DFT results

HSE06 run on V2RhGa(100) (space group I4/mmm, no. 139), t_film = 10.3 Å (remark: doubtful: it includes the strain energy of another functional's geometry) finished: specific surface energy = 2.48 J/m2
r²SCAN+rVV10 run on Cu4HfTe4 (space group I-42m, no. 121), T/K = 300 finished: percentage ratio of third-order to harmonic forces under classical thermal sampling = 19, four-phonon percentage of the total scattering rate of heat-carrying phonons = 9, Wigner coherence term as a percentage of total κL = 2
HSE06 + spin-orbit coupling run on ordered MgTe0.5Se0.5 (space group I-42d, no. 122), electrons finished: thermopower S with 1e+18 carriers/cm³ at 600 K = -376 μV/K, thermopower S with 1e+19 carriers/cm³ at 600 K = -190 μV/K, thermopower S with 1e+20 carriers/cm³ at 600 K = -84 μV/K
PET-OMat-S (machine-learned potential) run on ordered ScP0.25As0.75 (space group Cmmm, no. 65), +3% uniaxial strain parallel to [010] finished: strain energy per atom = 9.045 meV per atom, applied uniaxial stress (σ > 0 for tension) = 4.529 GPa
r²SCAN+rVV10 run on Im-3m K(110) on C2/m Y2Si2O7(110) (remark: this method failed a lab check: work of separation) finished: work of separation W_sep = 0.437 J/m2
r²SCAN+rVV10 run on AlSe (space group P6_3/mmc, no. 194), T/K = 600 finished: κL = 11 W/(m K), lattice contribution to thermal conductivity in the isotopically pure limit = 11 W/(m K), κ_lat (grain size 100 nm) = 6.8 W/(m K), thermal diffusivity α (lattice only) = 6.7 mm²/s, isochoric volumetric heat capacity = 1.61 MJ/(m³ K), heat-capacity-weighted relative anharmonic linewidth (% of phonon frequency) = 1.5
r²SCAN+rVV10 run on RbNa2Au3As2 (space group R-3m) finished: distance to the convex hull = 0.0 meV per atom, cohesive energy of the solid = 3.06 eV per atom, ρ = 7.53 g cm⁻³, DFT+SOC formation energy = -0.480 eV per atom
r2SCAN run on Y2NiIrAl4 (space group Amm2, no. 38) finished: plasma frequency = 3.79 eV, Fermi velocity vF (rms) = 4.31 ×10⁵ m/s, ρ·λ = 16.2 ×10⁻¹⁶ Ω m², plasma frequency along the direction where it is lowest = 2.90 eV, maximum plasma energy ħω_p = 4.76 eV, resistivity scaling figure of merit ρλ for the best axis = 10.9 ×10⁻¹⁶ Ω m²
r²SCAN with HSE06 band edges run on Ca4GeN4 (space group P21/c), interstitial H, in the growth that favours it most finished: charge-state +1 formation energy (EF at the VB maximum) = -0.98 eV, charge-state 0 formation energy (EF at the VB maximum) = 1.19 eV, charge-state -1 formation energy (EF at the VB maximum) = 2.37 eV
r²SCAN+rVV10 with HSE06 band edges run on ordered Mg0.25Hg0.75S (space group P-43m, no. 215), Mn-on-Mg substitution finished: 0–0 transition energy for electron capture starting from charge state +1 = 1.08 eV, relaxation energy for electron capture in charge state +1 = 0.34 eV, mean energy of the phonons coupled to electron capture by a center of charge +1 = 30 meV, PL band maximum ħω_max for radiative capture of a CBM electron in charge state +1 = 0.74 eV
PBEsol run on Zn6InO8 (space group Fm-3m), on the lattice of Cu6InO8 (remark: doubtful: the average over energy may be far from the value at the Fermi level itself, and can even change the other way) finished: N(E) within ~0.4 eV of EF = 0.280 states/eV per atom
r²SCAN+U+rVV10 run on K3Na3MnCl8 (space group R-3m, no. 166) finished: distance to the convex hull = 34 meV per atom, ρ = 2.19 g cm⁻³
SG4 run on TaP (space group I4_1md, no. 109), -1.6% uniaxial strain parallel to [110] finished: lowest zone-center optical phonon frequency (negative if imaginary) = 145.5 cm⁻¹
PBEsol run on Sr3Ga3Ge2NbO14 (space group P321), Co substituting for Ga, 1 in 6 (remark: doubtful: two programs disagree under PBEsol) finished: substitution energy E_sub = 3.31 eV
r²SCAN+rVV10 run on NaHoCdCl6 (space group P-31c, no. 163) finished: effective mass of conduction electrons within the a–b plane = 0.63 m_0, effective mass of electrons along the crystallographic c axis = 1.4 m_0
BLYP run on Pt6CuSb (space group P4/mmm, no. 123), P4/mmm ordering, 33% unlike pairs finished: N(E) within ~0.4 eV of EF = 0.735 states/eV per atom